DFT results

formula & space group & functional & result & measured \\
\hline
Y$_{6}$SbO$_{12}$ & R$\bar{3}$, no. 148 & r²SCAN & convex hull distance ΔE$_{hull}$ 27 meV per atom; cohesive energy per atom 6.61 eV atom⁻¹; Fermi-level density of states 0.43 per eV per atom; band value of the electronic specific heat coefficient 19.4 mJ/(mol K²); mass per unit volume 5.46 g cm⁻³; spin-orbit-corrected formation energy per atom -3.380 eV atom⁻¹ & - \\
Sn$_{6}$AuPt$_{2}$ & P$\bar{3}$1m, no. 162 & r²SCAN & convex hull distance ΔE$_{hull}$ 61 meV per atom; cohesive energy per atom 4.08 eV atom⁻¹; Fermi-level density of states 0.43 per eV per atom; band value of the electronic specific heat coefficient 9.00 mJ/(mol K²); mass per unit volume 9.59 g cm⁻³; spin-orbit-corrected formation energy per atom -0.258 eV atom⁻¹ & - \\
AuZrHfN & Cmcm, no. 63 & r²SCAN & convex hull distance ΔE$_{hull}$ 0.0 meV per atom; cohesive energy per atom 6.38 eV atom⁻¹; Fermi-level density of states 0.28 per eV per atom; band value of the electronic specific heat coefficient 2.68 mJ/(mol K²); mass per unit volume 12.67 g cm⁻³; spin-orbit-corrected formation energy per atom -1.330 eV atom⁻¹ & - \\
CaLiRb$_{2}$F$_{6}$ & P4/mmm, no. 123 & r²SCAN & convex hull distance ΔE$_{hull}$ 74 meV per atom; cohesive energy per atom 4.07 eV atom⁻¹; Fermi-level density of states 0.54 per eV per atom; band value of the electronic specific heat coefficient 12.7 mJ/(mol K²); mass per unit volume 3.49 g cm⁻³ & - \\
AgSn3Te4 & P2/c & r2SCAN+rVV10 & convex hull distance ΔE$_{hull}$ 18 meV per atom; cohesive energy per atom 3.18 eV atom⁻¹; Fermi-level density of states 0.43 per eV per atom; band value of the electronic specific heat coefficient 8.08 mJ/(mol K²); mass per unit volume 6.88 g cm⁻³; spin-orbit-corrected formation energy per atom -0.218 eV atom⁻¹ & - \\
IrMg$_{3}$Sr & Pm$\bar{3}$m, no. 221 & r²SCAN & convex hull distance ΔE$_{hull}$ 40 meV per atom; cohesive energy per atom 3.06 eV atom⁻¹; Fermi-level density of states 0.46 per eV per atom; band value of the electronic specific heat coefficient 5.35 mJ/(mol K²); mass per unit volume 4.52 g cm⁻³; spin-orbit-corrected formation energy per atom -0.239 eV atom⁻¹ & - \\
Ga$_{6}$RuGd$_{2}$ & Fm$\bar{3}$m, no. 225 & r²SCAN & convex hull distance ΔE$_{hull}$ 32 meV per atom; cohesive energy per atom 4.10 eV atom⁻¹; Fermi-level density of states 0.53 per eV per atom; band value of the electronic specific heat coefficient 11.34 mJ/(mol K²); mass per unit volume 8.28 g cm⁻³ & - \\
Co$_{2}$Mg$_{2}$P & P4/mbm, no. 127 & r²SCAN & convex hull distance ΔE$_{hull}$ 208 meV per atom; cohesive energy per atom 3.46 eV atom⁻¹; Fermi-level density of states 0.25 per eV per atom; band value of the electronic specific heat coefficient 2.90 mJ/(mol K²); mass per unit volume 4.71 g cm⁻³ & - \\
YMgPt4 & F-43m & r²SCAN & convex hull distance ΔE$_{hull}$ 39 meV per atom; cohesive energy per atom 5.73 eV atom⁻¹; Fermi-level density of states 0.36 per eV per atom; band value of the electronic specific heat coefficient 5.10 mJ/(mol K²); mass per unit volume 13.83 g cm⁻³; spin-orbit-corrected formation energy per atom -0.953 eV atom⁻¹ & - \\
Zn$_{3}$Pd$_{12}$V & P4/mmm, no. 123 & r²SCAN & convex hull distance ΔE$_{hull}$ 37 meV per atom; cohesive energy per atom 3.96 eV atom⁻¹; Fermi-level density of states 0.93 per eV per atom; band value of the electronic specific heat coefficient 35.0 mJ/(mol K²); mass per unit volume 10.9 g cm⁻³ & - \\
U2Pt2In & P4/mbm & r²SCAN & convex hull distance ΔE$_{hull}$ 0.0 meV per atom; cohesive energy per atom 5.74 eV atom⁻¹; Fermi-level density of states 1.02 per eV per atom; band value of the electronic specific heat coefficient 12.00 mJ/(mol K²); mass per unit volume 14.41 g cm⁻³; spin-orbit-corrected formation energy per atom -0.803 eV atom⁻¹ & Sommerfeld coefficient 850 mJ/(mol K²) (U3Si2 type) \\
IrYAs & I4$_{1}$md, no. 109 & r²SCAN & convex hull distance ΔE$_{hull}$ 97 meV per atom; cohesive energy per atom 5.82 eV atom⁻¹; Fermi-level density of states 0.42 per eV per atom; band value of the electronic specific heat coefficient 2.97 mJ/(mol K²); mass per unit volume 9.82 g cm⁻³; spin-orbit-corrected formation energy per atom -1.103 eV atom⁻¹ & - \\
SrNiAuP & P4/nmm & r²SCAN & convex hull distance ΔE$_{hull}$ 73 meV per atom; cohesive energy per atom 4.11 eV atom⁻¹; Fermi-level density of states 0.49 per eV per atom; band value of the electronic specific heat coefficient 4.64 mJ/(mol K²); mass per unit volume 7.77 g cm⁻³; spin-orbit-corrected formation energy per atom -0.801 eV atom⁻¹ & - \\
ordered ScGe$_{0.5}$Si$_{0.5}$ & P2$_{1}$/m, no. 11 & r²SCAN & convex hull distance ΔE$_{hull}$ 8 meV per atom; cohesive energy per atom 5.02 eV atom⁻¹; Fermi-level density of states 0.46 per eV per atom; band value of the electronic specific heat coefficient 2.18 mJ/(mol K²); mass per unit volume 4.27 g cm⁻³ & - \\
La3Rh4Sn4 & I-43m & r²SCAN & convex hull distance ΔE$_{hull}$ 119 meV per atom; cohesive energy per atom 5.00 eV atom⁻¹; Fermi-level density of states 0.45 per eV per atom; band value of the electronic specific heat coefficient 11.7 mJ/(mol K²); mass per unit volume 8.29 g cm⁻³; spin-orbit-corrected formation energy per atom -0.761 eV atom⁻¹ & - \\
ordered Ta$_{0.5}$Nb$_{2.5}$Sb & P$\bar{4}$m2, no. 115 & r²SCAN & convex hull distance ΔE$_{hull}$ 1 meV per atom; cohesive energy per atom 5.98 eV atom⁻¹; Fermi-level density of states 0.32 per eV per atom; band value of the electronic specific heat coefficient 3.04 mJ/(mol K²); mass per unit volume 10.04 g cm⁻³; spin-orbit-corrected formation energy per atom -0.329 eV atom⁻¹ & - \\